Calculated properties

## CdMg6S7 in R3m
PET-MAD-S 1.6+D3(BJ) (machine-learned potential) results
unit cell volume (hexagonal axes, 42 atoms): 953.8 Å³
volume per atom: 22.71 Å³

## ScCrFeCoO6 in R3
MACE-MPA-0 (machine-learned potential) results
unit cell volume (hexagonal axes, Z = 3): 315.9 Å³

## Pd3Ge in Pm-3m
DFT-HSE06 results
unit cell volume (4 atoms): 58.84 Å³

## κ-Fe3AlC in Pm-3m
PET-OMat-S (machine-learned potential) results
unit cell volume (5 atoms): 52.10 Å³

## AlIn5Li6 in P3m1
PET-OMAD-S (machine-learned potential) results
volume of the conventional unit cell (Z = 1): 224.9 Å³
volume per atom: 18.74 Å³

## O8Pb3Sn in Pm
DFT-r2SCAN results
volume of the unit cell: 154.6 Å³
number of atoms in the cell: 12

## K2CrO4 (potassium chromate) in Pnma
r²SCAN+D4 results
volume of the unit cell: 455.8 Å³
number of formula units Z: 4

## RhSnTe in P21/c
SevenNet-l3i5 (machine-learned potential) results
volume of the conventional unit cell: 278.2 Å³
number of atoms in the cell: 12
volume per atom: 23.18 Å³

## AsAu3BaGe4Sr in Pmm2
DFT-r2SCAN results
cell volume: 224.3 Å³
number of atoms in the cell: 10

## LiBi3O3SIF in P21/m
r²SCAN+rVV10 results
volume of the unit cell (20 atoms): 370.6 Å³
volume per atom: 18.53 Å³

## AlTaW6 in P4/mmm
DFT-r2SCAN results
unit-cell volume: 128.0 Å³
number of atoms in the cell: 8

## CdSe2Zn in R3m
DFT (LDA) results
cell volume V (hexagonal axes): 291.8 Å³
number of formula units Z: 3
volume per atom: 24.31 Å³

## Ga4N3As in Pmm2
GFN1-xTB (tight binding) results
cell volume V (Z = 1): 121.7 Å³

## CuGa3P2Se2 in P-4m2
DFT-r2SCAN results
unit cell volume (Z = 1): 168.1 Å³

## ReS2Se2W in P3m1
PBE+D3(BJ) results
unit cell volume (Z = 1): 110.0 Å³

## AlN3Sc2 in C2/m
DFT-PBEsol results
unit cell volume: 248.1 Å³
number of formula units Z: 4

## CHf2NZr in R3m
PET-MAD-S 1.6 (machine-learned potential) results
unit-cell volume (hexagonal axes): 218.5 Å³
number of atoms in the cell: 15

## AlAs2B3N2 in R3m
MACE-MPA-0 (machine-learned potential) results
cell volume (hexagonal axes): 268.1 Å³
number of formula units Z: 3

## F2O13Si4V5 in P1
r²SCAN+rVV10 results
conventional cell volume (Z = 1): 276.7 Å³

## Cu2La3Si4Zn2 in Immm
DFT-r2SCAN results
unit cell volume (Z = 2): 440.0 Å³

## Bi2La3Se in P-3m1
PET-OMat-S (machine-learned potential) results
volume of the unit cell (6 atoms): 203.7 Å³

## Ag2CdSSe3Si in Cm
DFT-HSE06 results
unit-cell volume (Z = 2): 400.2 Å³

## Cs2Rb2KCuSb2 in R-3m
MACE-MPA-0 (machine-learned potential) results
conventional cell volume (hexagonal axes, Z = 3): 999.1 Å³
volume per atom: 41.63 Å³

## Sc4SbS3 in Cmmm
DFT-r2SCAN results
cell volume V (Z = 2): 313.0 Å³

## Cu3Ge2Ir4 in P-3m1
r²SCAN+rVV10 results
unit cell volume (9 atoms): 118.1 Å³

## Se4SnTa in P2/m
PBE+D3(BJ) results
unit cell volume (Z = 1): 144.8 Å³

## Ag2CsI3 in Immm
DFT-HSE06 results
cell volume: 477.0 Å³
number of formula units Z: 2

## W2O3S3 in Cmmm
DFT-PBEsol results
unit-cell volume: 299.6 Å³
number of formula units Z: 2

## B2NP in P-6m2
DFT (LDA) results
unit-cell volume: 51.78 Å³
number of atoms in the cell: 4

## S2SeY2 in Immm
DFT-HSE06 results
conventional cell volume (Z = 2): 275.2 Å³

## Cu2Co in P-3m1
optPBE-vdW results
unit cell volume (Z = 2): 70.95 Å³

## Ge3Y in Cmcm
DFT-r2SCAN results
conventional cell volume (Z = 4): 330.7 Å³
volume per atom: 20.67 Å³